{"compound": "ZnBeSe₂", "space_group": "P-4m2", "method": "PET-OMAD-S (machine-learned potential)", "ΔH_mix relative to ZnSe (F-43m) and BeSe (F-43m) [meV/atom]": 22.19}